Within HSE, Ta2MnFeRu4 [I4/mmm] is found to have a volume of the conventional unit cell of 234.3 Å³, a number of atoms in the cell of 16 and a volume per atom of 14.64 Å³.

La12Sn3Al [P4/mmm] was studied in PET-OMat-S (machine-learned potential), where its conventional cell volume equals 508.4 Å³ and its number of formula units Z equals 1.